formula  space group  method  remark  compression modulus [GPa]
Al6N2P2SbAs  P1  DFT-PBEsol  doubtful: it relaxed to a cell whose proportions differ from the given one's by over 8%  95
ScCu3Te3  Imm2  r2SCAN+rVV10  -  57
Mg4RbAs3  P4/mmm  DFT-PBEsol  -  28
Nb4SiSb2  I4/mcm  r2SCAN+rVV10  -  136